Calculated properties

ZrAuAl intermetallic in F-43m, cubic; r2SCAN meta-GGA; average electron effective mass: 0.45 m_e
HfVMn intermetallic in Amm2, orthorhombic; r2SCAN meta-GGA; N(EF) with SOC: 0.92 per eV per atom; spin-orbit-corrected cohesive energy E_coh: 4.76 eV atom⁻¹
Ca6N3H2Br in P-3m1, trigonal; r2SCAN meta-GGA; net magnetization: 0.0 μB/atom
NaBe4P3 in R-3m; HSE06 hybrid DFT; net magnetization: 0.0 μB/atom
TbCl2F in C2/c, monoclinic, at 300 K; r2SCAN meta-GGA; size of cubic forces relative to harmonic forces in per cent for classical thermal motion: 18; percentage of the inverse lifetime of heat-carrying phonons due to four-phonon collisions: 9; percent of lattice heat conduction due to interband phonon tunneling: 9
Tl8USe6 (thallium uranium selenide) in R-3, rhombohedral; r²SCAN+rVV10; formation enthalpy: -0.7 eV atom⁻¹
NiAs-type MgSe in P63/mmc; HSE06 hybrid DFT; theoretical energy band gap: 3.4 eV; vs measured: MgSe (zinc blende, F-43m): band gap = 4.05 eV (300 K)
Al2SnO4 (aluminum tin oxide) in Ama2, orthorhombic; r2SCAN meta-GGA; n (E ∥ a): 1.877; nb: 1.805; refractive index for polarisation parallel to the c-axis: 1.901
Zr4AuGe (zirconium gold germanide) in P4/mcc, tetragonal; r2SCAN meta-GGA; 4d orbital population per Zr atom (occupied states): 3.1; band center ε_4d − EF of occupied Zr states: -1.36 eV; 5d orbital population per Au atom (occupied states): 9.4; band center ε_5d − EF of occupied Au states: -5.51 eV; 4s orbital population per Ge atom (occupied states): 1.3; band center ε_4s − EF of occupied Ge states: -8.85 eV
PdSi contact on β-Ga2O3(100); r²SCAN with HSE06 band edges (remark: this method failed its lab check); φBp: 4.00 eV
Mg30NiMnO32 (magnesium nickel manganese oxide) in P4/mmm, tetragonal; r²SCAN+U; E above hull: 5 meV atom⁻¹; crystallographic density Dx: 3.76 g/cm³
Ru5Si in P2/m; HSE06 hybrid DFT; DOS near EF (about ±0.4 eV): 0.737 states/eV per atom